r2SCAN predicts that YPtSi in Pnma has a unit cell volume (12 atoms) of 223.6 Å³. r2SCAN predicts that BaSrFeNbO6 in F-43m has a unit cell volume (Z = 4) of 519.2 Å³. SCAN+rVV10 predicts that SrCuAl3 in Fmm2 has a unit cell volume of 397.1 Å³ and a number of atoms in the cell of 20. SevenNet-l3i5 (machine-learned potential) predicts that Cd6Ni in R-3 has a unit cell volume (hexagonal axes) of 424.3 Å³, a number of atoms in the cell of 21 and a volume per atom of 20.20 Å³. r²SCAN+D3(BJ) gives CdI2-type SiS2 a unit cell volume of 54.12 Å³ and a number of atoms in the cell of 3. r²SCAN+rVV10 predicts that SiAs2Se5 in P21/m has a unit cell volume of 412.2 Å³ and a number of formula units Z of 2. PBE predicts that LaTc2Si2 in I4/mmm has a unit cell volume (Z = 2) of 184.4 Å³ and a volume per atom of 18.44 Å³. AM05 gives Cu2GeTe3 in P31m a unit cell volume (Z = 2) of 319.3 Å³. r²SCAN+rVV10 predicts that HgSb2 in P-3m1 has a unit cell volume of 86.04 Å³ and a number of atoms in the cell of 3. r²SCAN+U gives Fe15Ge8O36 in P-1 a unit cell volume of 662.0 Å³ and a number of formula units Z of 1. PET-OMat-S (machine-learned potential) predicts that SiZrTa2O8 in P-4m2 has a unit cell volume of 129.5 Å³ and a number of formula units Z of 1. r2SCAN gives Lu3SbO7 in Cmcm a unit cell volume of 554.8 Å³, a number of atoms in the cell of 44 and a volume per atom of 12.61 Å³. PET-OMat-S (machine-learned potential) predicts that Co4Pd4PtNi4 in I4/m has a unit cell volume (26 atoms) of 331.0 Å³. PBEsol gives MgHgS2 in P4/mmm a unit cell volume of 76.81 Å³ and a number of atoms in the cell of 4. r2SCAN predicts that SrLa2ZnO5 in Pna21 has a unit cell volume of 545.8 Å³, a number of formula units Z of 4 and a volume per atom of 15.16 Å³. PBEsol predicts that W3Ag in Pm-3m has a unit cell volume (4 atoms) of 62.59 Å³. r²SCAN+rVV10 gives Ca2BiCrO6 in Cmc21 a unit cell volume of 571.6 Å³, a number of formula units Z of 4 and a volume per atom of 14.29 Å³. r²SCAN+D3(BJ)-ATM predicts that W2MoSi3Ge3 in C2 has a unit cell volume of 252.7 Å³, a number of formula units Z of 2 and a volume per atom of 14.04 Å³. PBEsol gives TaCrN2 in P4/mmm a unit cell volume of 38.66 Å³, a number of formula units Z of 1 and a volume per atom of 9.666 Å³. PBEsol gives Fe2Pd5 in C2/c a unit cell volume of 390.0 Å³, a number of formula units Z of 4 and a volume per atom of 13.93 Å³. BEEF-vdW predicts that LaScCu2 in P4/mmm has a unit cell volume (Z = 1) of 83.43 Å³ and a volume per atom of 20.86 Å³. PBE+D3(BJ) gives MgZnO2 in R3m a unit cell volume (hexagonal axes, 12 atoms) of 145.9 Å³ and a volume per atom of 12.16 Å³. PET-MAD-S 1.6 (machine-learned potential) gives CsTlIn2ICl3 in Pm a unit cell volume of 305.1 Å³ and a number of formula units Z of 1. GFN1-xTB (tight binding) predicts that Al2PAs in Pmn21 has a unit cell volume of 171.4 Å³, a number of formula units Z of 2 and a volume per atom of 21.43 Å³. PBE predicts that Ba2OI2 in Cmmm has a unit cell volume (10 atoms) of 365.2 Å³ and a volume per atom of 36.52 Å³. r2SCAN predicts that Zn2PdO4 in P4122 has a unit cell volume (Z = 4) of 306.3 Å³. OFR2 gives MgYPdCu in F-43m a unit cell volume (Z = 4) of 291.3 Å³. r2SCAN predicts that NaTl2Bi in F-43m has a unit cell volume of 485.6 Å³ and a number of atoms in the cell of 16. PET-MAD-S 1.6 (machine-learned potential) gives MgHg3SeTe3 in P3m1 a unit cell volume (8 atoms) of 269.4 Å³. r2SCAN gives MnCoNiSb in F-43m a unit cell volume (16 atoms) of 222.4 Å³ and a volume per atom of 13.90 Å³. r2SCAN predicts that SrAuZn2Sn in I4mm has a unit cell volume of 226.7 Å³ and a number of atoms in the cell of 10. r2SCAN predicts that Ir2Al8Ge in C2/m has a unit cell volume of 341.6 Å³ and a number of formula units Z of 2.